Calculated properties

DFT (r2SCAN) gives orthorhombic TaON [Pca2_1, No. 29] a unit cell volume (Z = 4) of 124.8 Å³.
r2SCAN+rVV10 predicts that cubic NiO2 [Fm-3m, No. 225] has a cell volume (12 atoms) of 100.3 Å³ and a volume per atom of 8.357 Å³.